Computed values

Within r²SCAN, the Heᵢ defect in Sr₂Zr₇O₁₆ (space group R-3) (remark: in a cell of 25 atoms) is found to have a binding energy of one added He atom of -0.88 eV and a volume that one added He atom takes up of 2.2 Å³.